Formula; Space group; Method; κ_lat (a axis, 300 K, HSE06 BTE) [W/m·K]; Lattice thermal conductivity along the b axis at 300 K from the Boltzmann transport equation with HSE06 [W/m·K]; κ_L along c at 300 K (HSE06, phonon BTE) [W/m·K]; Phonon MFP at 50% of cumulative κ_L at 300 K from the HSE06 Boltzmann transport equation [nm]; Directionally averaged lattice thermal conductivity κ_L of the isotopically pure crystal at 300 K from the HSE06 phonon BTE [W/m·K]; Γ_4ph/Γ_total of heat-carrying modes (300 K, BTE, HSE06) [%]
Na2CdSn3O8; R-3m; hybrid DFT (HSE06); 12.05; 12.05; 9.96; 87.3; 11.58; 5.2
AgBSeS; Cc; hybrid DFT (HSE06); 1.71; 1.37; 1.51; 7.1; 1.52; 20.7
SiTe2O8; C2; hybrid DFT (HSE06); 12.65; 24.84; 21.12; 112.0; 19.84; 9.4